Within r2SCAN+rVV10, Ti2CoZn (P4/mmm, #123) is found to have a volume of the conventional unit cell of 55.57 Å³ and a number of formula units Z of 1. LuCuPF (R3m, #160) was studied in PET-MAD-S 1.6 (machine-learned potential), where its volume of the conventional unit cell (hexagonal axes, Z = 3) equals 181.7 Å³. Within r2SCAN+rVV10, Rb2NaPbCl5 (Cmc21) is found to have a volume of the conventional unit cell of 1075 Å³ and a number of formula units Z of 4. Within optB88-vdW, hcp elemental silver (P63/mmc, #194) is found to have a volume of the conventional unit cell of 35.74 Å³ and a number of atoms in the cell of 2.